First-principles data

Ga5Al6 in C2/m / DFT-r2SCAN / bare plasma frequency ωpl 9.05 eV / rms band velocity at the Fermi level 12.1 ×10⁵ m/s / interconnect figure of merit ρλ 7.68 ×10⁻¹⁶ Ω m² / smallest principal plasma frequency 8.26 eV / plasma frequency along the direction where it is highest 9.44 eV / ρλ product along the best axis 7.12 ×10⁻¹⁶ Ω m²
Sr2ZrTaO6 in Fm-3m / SevenNet-l3i5 (machine-learned potential) / G_Hill 58.75 GPa / Young's modulus (Voigt–Reuss–Hill average) 156.7 GPa / stiffness matrix element C11 300.3 GPa / stiffness matrix element C12 85.75 GPa / stiffness matrix element C44 38.33 GPa / Voigt-Reuss-Hill Poisson ratio ν_VRH 0.334
Mg₁₂RhIn₃ in No. 123 / DFT-r2SCAN / shortest Mg–Mg distance 2.87 angstrom / distance between the nearest magnesium and rhodium atoms 2.87 angstrom / distance between the nearest magnesium and indium atoms 3.11 angstrom
Sc₂FeRh₅B₂ in No. 127, (110) face, terminated by 2 Fe over ScRh₂ and, on the other side, terminated by ScRh₂ over B / DFT-r2SCAN / average surface energy 2.37 J/m² / mean direction-averaged surface stress (tensile positive) 2.3 N/m
MgPTe₃ in No. 12 / r2SCAN+rVV10 / electron effective mass m* 0.45 m₀
Mn2Fe in C2/c, (001) surface, 5.9 Å film / MACE-MPA-0 (machine-learned potential) / surface energy per unit area 2.74 J/m²
Ir₂NbAl in No. 123 / PBEsol + spin-orbit coupling / room-temperature resistivity 10.0 μΩ·cm
RbCuNpS3 in Cmcm / DFT-r2SCAN / Cu local moment -0.06 μB / Np local moment 2.98 μB
Ba4In6Bi7 in Im-3m / r2SCAN+rVV10 / bare plasma frequency ωpl 2.95 eV / rms band velocity at the Fermi level 6.67 ×10⁵ m/s / interconnect figure of merit ρλ 41.5 ×10⁻¹⁶ Ω m²
CsTlPbBr₆ in No. 149 / r2SCAN+rVV10 / ab-plane effective electron mass 1.5 m₀ / electron effective mass me* along the c direction 1.1 m₀
Nb₄AuSiC₂ in No. 187 / DFT-r2SCAN / N(EF) including spin-orbit coupling 0.46 per eV per atom
In₄ZrTe₄ in No. 2, +1% [001] uniaxial strain / DFT-HSE06 / theoretical electronic band gap 0.00 eV
HfZr₄Zn₃ in No. 123 / DFT-r2SCAN / bulk modulus B 110 GPa
NiSi on AlGaAs2(110) / r2SCAN with HSE06 band edges (remark: this method failed a lab check: a barrier's change between two contacts on one III–V crystal; this method failed a lab check: a barrier's change between two nitrides or other such compounds on Si or Ge) / ΦBn 0.870 eV / ΦBp 0.869 eV
Sr₂CaP₄ in No. 43 / r2SCAN + spin-orbit coupling (remark: The undoped crystal's own electrons and holes change the coefficient by 10 μV/K or more up to 10¹⁸ per cm³ at 900 K, and the second set's often at heavier doping and lower temperature too. Those values hang on the gap, and on giving electrons and holes the same relaxation time. r2SCAN usually makes a gap too narrow. HSE06 gives these bands a gap of 1.50 eV) / number density of carriers of each sign without doping at 600 K 5.7e+15 per cm³ / number density of carriers of each sign without doping at 900 K 4.2e+17 per cm³
Re3IrSi4 in R3 / DFT-r2SCAN / average volume per atom 13.6 A^3/atom
NaHf₂VF₁₁ in No. 12 / r2SCAN+U / ⟨V_Bader⟩(Na) 8.4 Å^3 / ⟨V_Bader⟩(Hf) 9.4 Å^3 / ⟨V_Bader⟩(V) 10.6 Å^3 / ⟨V_Bader⟩(F) 15.7 Å^3
CaTiP₂O₈ in No. 12 / DFT-r2SCAN (remark: doubtful) / electron effective mass m* 2.57 m₀
TiAl2 in Cmmm, -3% biaxial strain in the (100) plane / DFT-r2SCAN (remark: without LO-TO splitting) / highest phonon wavenumber at q = 0 (without LO–TO splitting) 395 cm^-1
monoclinic ZrO₂, Al_{Zr}–Ga_{Zr} pair / DFT-HSE06 (remark: the host may rearrange around Al_Zr–Ga_Zr(+2); the host may rearrange around Al_Zr(+1); the host may rearrange around Ga_Zr(+2)) / complex binding energy (energy released on pairing) for Fermi level at the host's own trapped hole's level 1.56 eV
Ga₂BiP in No. 122 / an optimally tuned hybrid (PBE-based) / quadratic spread of the Wannier function used to tune the functional 5.27 Å²
Mg₃Mn₂Si₄O₁₄ in No. 15 / r2SCAN+U / mean net atomic charge of Mg from Bader analysis 1.78 e / mean net atomic charge of Mn from Bader analysis 1.84 e / mean net atomic charge of Si from Bader analysis 3.33 e / mean net atomic charge of O from Bader analysis -1.59 e
Ca₂Rh₂GaSn₃ in No. 8 / DFT-r2SCAN / Ca 3d contribution to N(EF) in states per eV per Ca atom 0.28 / Rh 4d contribution to N(EF) in states per eV per Rh atom 0.43 / Ga 4s contribution to N(EF) in states per eV per Ga atom 0.052 / Ga 4p contribution to N(EF) in states per eV per Ga atom 0.33 / Sn 5s contribution to N(EF) in states per eV per Sn atom 0.047 / Sn 5p contribution to N(EF) in states per eV per Sn atom 0.33
cubic BP (100)/cubic GaN (100) heterojunction, lattice match 2 / DFT-HSE06 / barrier height for holes going from BP to GaN 2.18 eV
LiBaPuO5 in C2/c / DFT-r2SCAN / mh* (⊥ bc plane) 1.4 m₀ / m*h,b 2.5 m₀ / c-axis hole mass mh,c 8.3 m₀
Co₃Pd₄Ni in No. 25, -1% [010] uniaxial strain / PBEsol+DMFT / maximum PM-phase persistent d-shell moment 1.736 μB / largest instantaneous d-electron local moment 1.939 μB
stage-1 EuC₆, (0001) face, terminated by 6 C over Eu and, on the other side, terminated by Eu over 6 C / DFT-r2SCAN / average surface energy 0.44 J/m² / mean direction-averaged surface stress (tensile positive) 1.7 N/m
LaNi₂GeN in No. 63 / DFT-r2SCAN / La 5d contribution to N(EF) in states per eV per La atom 0.23 / La 4f contribution to N(EF) in states per eV per La atom 0.091 / Ni 3d contribution to N(EF) in states per eV per Ni atom 0.62 / Ge 4s contribution to N(EF) in states per eV per Ge atom 0.034 / Ge 4p contribution to N(EF) in states per eV per Ge atom 0.32 / N 2p contribution to N(EF) in states per eV per N atom 0.41
RhBi₂ in No. 58 / r2SCAN+rVV10 / real part of the dielectric constant at a wavelength of 633 nm 14 / imaginary part of the dielectric function at 633 nm 24
BiTeS in No. 12 / r2SCAN + spin-orbit coupling (remark: The undoped crystal's own electrons and holes change the coefficient by 10 μV/K or more up to 10²⁰ per cm³ at 300 K, up to 10²⁰ at 600 K and up to 10²¹ at 900 K, and the second set's often at heavier doping and lower temperature too. Those values, of which some even have their sign reversed, hang on the overlap, and on giving electrons and holes the same relaxation time. r2SCAN can close a real gap. HSE06 gives these bands no gap) / σ/τ (undoped, best-conducting axis, 300 K) 54 ×10¹⁸ per Ω m s / σ/τ (undoped, best-conducting axis, 600 K) 74 ×10¹⁸ per Ω m s / σ/τ (undoped, best-conducting axis, 900 K) 100 ×10¹⁸ per Ω m s / undoped σ/τ along the second-best conducting axis at 300 K 15 ×10¹⁸ per Ω m s / undoped σ/τ along the second-best conducting axis at 600 K 18 ×10¹⁸ per Ω m s / undoped σ/τ along the second-best conducting axis at 900 K 20 ×10¹⁸ per Ω m s
CrF₂ in No. 14 / rVV10 / theoretical electronic band gap 1.23 eV
Ca₂La₂CuTi₃O₁₂ in No. 123 / DFT-HSE06 / largest unsigned sphere-projected magnetic moment among copper sites 0.68 μB